| crystal | functional | Ev(TiNb3O6) - Ev(La2Zr2O7) [eV] | Ec(TiNb3O6) - Ec(La2Zr2O7) [eV] |
|---|---|---|---|
| R-3 TiNb3O6(10-11) on Fd-3m La2Zr2O7(110) | r2SCAN+rVV10 with HSE06 band edges | 2.66 | -1.54 |